First-principles data

The point defect Al<sub>Si</sub> in olivine-type Ca<sub>2</sub>SiS<sub>4</sub> was studied in the study of a defect (r2SCAN, along one configuration coordinate), where its acceptor emission bandwidth at RT equals 0.53 eV and its defect electron-phonon coupling strength (Huang-Rhys S) equals 27.9.